First-principles data

intermetallic FePtBe$_2$ (space group I4/mmm, tetragonal) by DFT (r2SCAN) => volume of the conventional unit cell (Z = 2) 85.36 Å³
intermetallic YPd$_7$ (space group Fm$\bar{3}$m, cubic) by DFT (r2SCAN) => volume of the conventional unit cell (Z = 4) 511.2 Å³, volume per atom 15.98 Å³
Rb$_2$NbSe$_3$ (rubidium niobium selenide) (space group P$\bar{1}$, triclinic) by r2SCAN+rVV10 => volume of the conventional unit cell 418.0 Å³, number of atoms in the cell 12
BeCd3Te3Se (space group R3m) by hybrid DFT (HSE06) => volume of the conventional unit cell (hexagonal axes) 720.1 Å³, number of formula units Z 3
S3 Se5 Sn4 (space group Cm, monoclinic) by DFT (r2SCAN) => volume of the conventional unit cell 621.5 Å³, number of formula units Z 2
As1 Ga3 N3 Sc1 (space group P3m1, trigonal) by DFT (r2SCAN) => volume of the conventional unit cell (Z = 1) 117.0 Å³
WCo (space group R-3m) by EAM (force field) => volume of the conventional unit cell (hexagonal axes, Z = 3) 86.40 Å³, volume per atom 14.40 Å³
intermetallic Sr$_2$Pd (space group I4/mmm, tetragonal) by DFT-LDA => volume of the conventional unit cell (6 atoms) 189.1 Å³
Mg$_3$Hg$_{12}$VSe$_{16}$ (magnesium mercury vanadium selenide) (space group R3m, rhombohedral) by r2SCAN+rVV10 => volume of the conventional unit cell (hexagonal axes) 2703 Å³, number of formula units Z 3
Ag1 B1 Se2 (space group I$\bar{4}$2d, tetragonal) by PBEsol+D3(BJ) => volume of the conventional unit cell 288.8 Å³, number of atoms in the cell 16
intermetallic Fe$_2$PtMnNi$_4$ (space group P4/mmm, tetragonal) by MACE-MPA-0 (machine-learned potential) => volume of the conventional unit cell (8 atoms) 96.66 Å³
SnPbSi$_6$ (tin lead silicide) (space group R3m, rhombohedral) by PET-MAD-S 1.6 (machine-learned potential) => volume of the conventional unit cell (hexagonal axes, Z = 3) 575.3 Å³
Zr2Ni2Cu5 (space group C2/m) by DFT (PBEsol) => volume of the conventional unit cell (18 atoms) 237.1 Å³
O6 Rb2 Sn1 Te1 (space group P$\bar{3}$1c, trigonal) by r2SCAN+rVV10 => volume of the conventional unit cell 331.0 Å³, number of formula units Z 2, volume per atom 16.55 Å³
Ti5Pb (space group Cmmm) by hybrid DFT (HSE06) => volume of the conventional unit cell (12 atoms) 217.3 Å³
N4 Re1 Si2 (space group R3m, rhombohedral) by DFT (r2SCAN) => volume of the conventional unit cell (hexagonal axes, 21 atoms) 223.0 Å³